DFT-r2SCAN gives NiSi₃Sr₂ in Pmm2 a mean atoms-in-molecules (AIM) charge on Sr of 1.36 e, a mean atoms-in-molecules (AIM) charge on Ni of -0.81 e and a mean atoms-in-molecules (AIM) charge on Si of -0.64 e.

DFT-r2SCAN predicts that Y2Ni3GaGe4 in P-4m2 has a mean atoms-in-molecules (AIM) charge on Y of 1.72 e, a mean atoms-in-molecules (AIM) charge on Ni of -0.54 e, a mean atoms-in-molecules (AIM) charge on Ga of 0.14 e and a mean atoms-in-molecules (AIM) charge on Ge of -0.49 e.

DFT-r2SCAN predicts that Al₃Au₂Sr in C2/m has a mean atoms-in-molecules (AIM) charge on Sr of 1.40 e, a mean atoms-in-molecules (AIM) charge on Au of -2.88 e and a mean atoms-in-molecules (AIM) charge on Al of 1.46 e.

DFT-r2SCAN gives Au₃Na₅ in I4/mcm a mean atoms-in-molecules (AIM) charge on Na of 0.77 e and a mean atoms-in-molecules (AIM) charge on Au of -1.29 e.

DFT-r2SCAN gives SrAl2SiO3N2 in P212121 a mean atoms-in-molecules (AIM) charge on Sr of 1.64 e, a mean atoms-in-molecules (AIM) charge on Al of 2.53 e, a mean atoms-in-molecules (AIM) charge on Si of 3.22 e, a mean atoms-in-molecules (AIM) charge on O of -1.70 e and a mean atoms-in-molecules (AIM) charge on N of -2.42 e.

r2SCAN+rVV10 predicts that CeSe₃Tl₃ in P2₁/m has a mean atoms-in-molecules (AIM) charge on Tl of 0.48 e, a mean atoms-in-molecules (AIM) charge on Ce of 1.78 e and a mean atoms-in-molecules (AIM) charge on Se of -1.07 e.

DFT-r2SCAN gives InMgPd₂ in P4/mmm a mean atoms-in-molecules (AIM) charge on Mg of 1.60 e, a mean atoms-in-molecules (AIM) charge on Pd of -1.04 e and a mean atoms-in-molecules (AIM) charge on In of 0.47 e.

DFT-r2SCAN gives AgF₆LiPb₂ in R3̄ a mean atoms-in-molecules (AIM) charge on Li of 0.92 e, a mean atoms-in-molecules (AIM) charge on Ag of 0.75 e, a mean atoms-in-molecules (AIM) charge on Pb of 1.57 e and a mean atoms-in-molecules (AIM) charge on F of -0.80 e.

r2SCAN+rVV10 gives NbSeI in R3m a mean atoms-in-molecules (AIM) charge on Nb of 1.32 e, a mean atoms-in-molecules (AIM) charge on Se of -0.81 e and a mean atoms-in-molecules (AIM) charge on I of -0.51 e.

DFT-r2SCAN predicts that ordered W₀.₅Mo₀.₅Ge₂ in P4/mmm has a mean atoms-in-molecules (AIM) charge on W of 0.37 e, a mean atoms-in-molecules (AIM) charge on Mo of 0.37 e and a mean atoms-in-molecules (AIM) charge on Ge of -0.18 e.

DFT-r2SCAN predicts that CuIrPtS₄ in Imma has a mean atoms-in-molecules (AIM) charge on Cu of 0.57 e, a mean atoms-in-molecules (AIM) charge on Pt of 0.54 e, a mean atoms-in-molecules (AIM) charge on Ir of 0.63 e and a mean atoms-in-molecules (AIM) charge on S of -0.44 e.

r2SCAN+U gives MgNpO₆Th in P3̄1c a mean atoms-in-molecules (AIM) charge on Mg of 1.76 e, a mean atoms-in-molecules (AIM) charge on Th of 2.86 e, a mean atoms-in-molecules (AIM) charge on Np of 2.82 e and a mean atoms-in-molecules (AIM) charge on O of -1.24 e.

DFT-r2SCAN predicts that Nb₆TaZn in Amm2 has a mean atoms-in-molecules (AIM) charge on Ta of 0.04 e, a mean atoms-in-molecules (AIM) charge on Nb of 0.12 e and a mean atoms-in-molecules (AIM) charge on Zn of -0.74 e.

DFT-r2SCAN predicts that Cu₄GaScTiZn in P4/mmm has a mean atoms-in-molecules (AIM) charge on Sc of 1.51 e, a mean atoms-in-molecules (AIM) charge on Ti of 1.36 e, a mean atoms-in-molecules (AIM) charge on Cu of -0.63 e, a mean atoms-in-molecules (AIM) charge on Zn of -0.08 e and a mean atoms-in-molecules (AIM) charge on Ga of -0.29 e.

DFT-r2SCAN predicts that SrPtZnGa2 in I-4m2 has a mean atoms-in-molecules (AIM) charge on Sr of 1.40 e, a mean atoms-in-molecules (AIM) charge on Pt of -1.24 e, a mean atoms-in-molecules (AIM) charge on Zn of -0.02 e and a mean atoms-in-molecules (AIM) charge on Ga of -0.07 e.

r2SCAN+rVV10 gives MgRbScTe₃ in P2₁/m a mean atoms-in-molecules (AIM) charge on Rb of 0.80 e, a mean atoms-in-molecules (AIM) charge on Mg of 1.60 e, a mean atoms-in-molecules (AIM) charge on Sc of 1.71 e and a mean atoms-in-molecules (AIM) charge on Te of -1.37 e.